PET-OMat-S (machine-learned potential) run on Ni₄Co₂FeMn (Pmm2, orthorhombic) finished: volume of the unit cell (Z = 1) = 88.90 Å³
r2SCAN run on Sc₂YS₂ (R3̄m, rhombohedral) finished: cell volume (hexagonal axes) = 316.8 Å³, number of atoms in the cell = 15, volume per atom = 21.12 Å³
r2SCAN run on Sc₃Cu₃SiSe₈ (P4̄, tetragonal) finished: unit-cell volume (15 atoms) = 369.4 Å³, volume per atom = 24.63 Å³
PBEsol run on Co₂MnCrTa₂ (C2/m, monoclinic) finished: unit cell volume = 151.2 Å³, number of formula units Z = 2
r2SCAN run on CuRuTi₂ (P4/mmm, tetragonal) finished: conventional cell volume (Z = 1) = 57.35 Å³
PET-MAD-S 1.6 (machine-learned potential) run on AlNbHfC (P6₃mc, hexagonal) finished: volume of the conventional unit cell = 123.0 Å³, number of atoms in the cell = 8
SevenNet-0 (machine-learned potential) run on Mg2Cu3O5 (I-4m2) finished: unit cell volume = 236.7 Å³, number of formula units Z = 2, volume per atom = 11.84 Å³
PBEsol run on Co₅MoNb₆ (Immm, orthorhombic) finished: cell volume V (Z = 2) = 346.1 Å³
SevenNet-0+D3(BJ) (machine-learned potential) run on ZnMg₂CdS₃Se (Cm, monoclinic) finished: unit-cell volume (16 atoms) = 369.3 Å³
GFN1-xTB (tight binding) run on NbMo3Se8 (P-6m2) (remark: doubtful: it relaxed to a cell whose proportions differ from the given one's by over 8%) finished: volume of the conventional unit cell = 232.7 Å³, number of formula units Z = 1, volume per atom = 19.39 Å³
HSE06 run on GaCoNa₂O₄ (Pc, monoclinic) finished: unit cell volume (Z = 4) = 426.2 Å³
PET-OMAD-S (machine-learned potential) run on Ga₃InSc₄N₈ (P2/m, monoclinic) finished: volume of the conventional unit cell = 173.8 Å³, number of formula units Z = 1
r2SCAN run on Cu₂Sr₂O₅ (Aem2, orthorhombic) finished: unit cell volume = 452.9 Å³, number of atoms in the cell = 36, volume per atom = 12.58 Å³
r2SCAN run on SnCuCs₃Te₄ (P2₁2₁2₁, orthorhombic) finished: volume of the conventional unit cell = 1526 Å³, number of formula units Z = 4, volume per atom = 42.40 Å³
PBE run on rock-salt NaCl (Fm-3m) finished: unit cell volume = 184.5 Å³, number of atoms in the cell = 8, volume per atom = 23.07 Å³
r2SCAN+rVV10 run on Sc₂Ge₂Te₅ (C2/m, monoclinic) finished: unit cell volume (18 atoms) = 518.0 Å³